DFT results

compound, space group, theory, result
hexagonal Y₂In, No. 194, r2SCAN meta-GGA, cell volume 170.6 Å³; number of atoms in the cell 6
tetragonal MoRu₄Ga₃, No. 139, r2SCAN meta-GGA, cell volume 220.5 Å³; number of formula units Z 2; volume per atom 13.78 Å³
rock-salt MgSe, No. 225, r2SCAN+rVV10, cell volume (8 atoms) 161.8 Å³
hexagonal VTaCO, No. 187, BLYP, cell volume (Z = 1) 49.13 Å³
trigonal InGaPSb, No. 156, PBE+D3(BJ), cell volume 110.6 Å³; number of formula units Z 1; volume per atom 27.65 Å³
rock-salt YbS, -, MACE-MPA-0 (machine-learned potential), cell volume 180.9 Å³; number of formula units Z 4
PdAu, R-3m, DFT (PBEsol), "cell volume (hexagonal axes, 6 atoms) 95.55 Å³"
cubic NiAl₂, No. 225, EAM (force field), cell volume (12 atoms) 203.5 Å³
hexagonal ScCuGe, No. 189, DFT (PBE), cell volume 147.7 Å³; number of atoms in the cell 9
PdCo2Sn4, P-1, MACE-MPA-0 (machine-learned potential), cell volume 132.2 Å³; number of formula units Z 1
tetragonal AgAuO₂, No. 141, r2SCAN+rVV10, cell volume (32 atoms) 495.0 Å³
tetragonal Y₂SnSe, No. 141, r2SCAN meta-GGA, cell volume (16 atoms) 437.4 Å³
rhombohedral NaPSeTe, No. 160, DFT (PBEsol), cell volume (hexagonal axes) 283.9 Å³; number of atoms in the cell 12
orthorhombic Cs₂Li₂MgZnS₄, No. 21, HSE06 hybrid DFT, cell volume 483.9 Å³; number of formula units Z 2; volume per atom 24.19 Å³
tetragonal Pt₂CuIn, No. 139, r2SCAN meta-GGA, cell volume 123.3 Å³; number of formula units Z 2
SrPtBi, P-6m2, r2SCAN+rVV10, cell volume (Z = 1) 82.56 Å³
orthorhombic WMoN₂, No. 25, rev-vdW-DF2, cell volume 40.77 Å³; number of formula units Z 1
hexagonal CdUF₆, No. 174, r2SCAN meta-GGA, cell volume (Z = 1) 112.9 Å³
cubic AlPt₃, -, PET-OMat-S (machine-learned potential), cell volume (4 atoms) 60.14 Å³
tetragonal NbTe₄, No. 124, PET-OMAD-S (machine-learned potential), cell volume 287.1 Å³; number of formula units Z 2
cubic ordered KBr₀.₇₅Cl₀.₂₅, No. 229, PET-OMat-S (machine-learned potential), cell volume (16 atoms) 510.2 Å³; volume per atom 31.89 Å³
NbAgGe2, P4/nmm, r2SCAN meta-GGA, cell volume (8 atoms) 134.3 Å³; volume per atom 16.79 Å³
triclinic NbS₂BrCl, No. 2, r2SCAN+rVV10, cell volume 231.1 Å³; number of atoms in the cell 10; volume per atom 23.11 Å³
MgCdZn2S4, Pm, MACE-MPA-0+D3(BJ) (machine-learned potential), cell volume 172.1 Å³; number of formula units Z 1; volume per atom 21.52 Å³